Formula; Space group; System; Functional; Remark; Thermopower at 600 K for a doping level of 1e+18 cm⁻³ [μV K⁻¹]; Thermopower at 600 K for a doping level of 1e+19 cm⁻³ [μV K⁻¹]; Thermopower at 600 K for a doping level of 1e+20 cm⁻³ [μV K⁻¹]; Thermopower at 600 K for a doping level of 1e+21 cm⁻³ [μV K⁻¹]
CaMgTe2; R-3m, No. 166; positive charge carriers (holes); r²SCAN + SOC; -; 568; 372; 192; 61
Hf2FePdSb2; I-42d, No. 122; CB electrons; r²SCAN + SOC; The undoped crystal's own electrons and holes change the coefficient by 10 μV/K or more up to 10¹⁹ per cm³ at 900 K, and the second set's often at heavier doping and lower temperature too. Those values hang on the gap, and on giving electrons and holes the same relaxation time. HSE06 gives these bands a gap of 1.20 eV; -661; -465; -274; -125
MgZnO2; I-42d, No. 122; positive charge carriers (holes); HSE06 + SOC; -; 825; 627; 429; 238
SrSF; Cmce, No. 64; positive charge carriers (holes); r²SCAN + SOC; -; 614; 416; 219; 48
K4Be3O5; C2/c, No. 15; positive charge carriers (holes); r²SCAN + SOC; The holes are so heavy that they may hop rather than move in bands, which the calculation assumes; 848; 650; 451; 255
RbV3O8; P21/m; electrons; r²SCAN + SOC; -; -709; -510; -312; -115
C6H4CuN5; P-1, No. 2; positive charge carriers (holes); r²SCAN + SOC; The holes are so heavy that they may hop rather than move in bands, which the calculation assumes; 779; 580; 382; 181
half-Heusler TiRhBi; -; positive charge carriers (holes); r²SCAN + SOC; The undoped crystal's own electrons and holes change the coefficient by 10 μV/K or more up to 10¹⁹ per cm³ at 900 K, and the second set's often at heavier doping and lower temperature too. Those values hang on the gap, and on giving electrons and holes the same relaxation time; 680; 491; 298; 137
neodymium oxychloride; P4/nmm, No. 129; positive charge carriers (holes); HSE06; -; 829; 631; 433; 238
CaCuScTe2Se; Cmcm, No. 63; CB electrons; HSE06 + SOC; -; -518; -323; -148; -56
DySI; Pmmn; electrons; HSE06; -; -746; -548; -353; -169
double perovskite Ca2InNbO6; -; CB electrons; HSE06 + SOC; -; -640; -443; -258; -111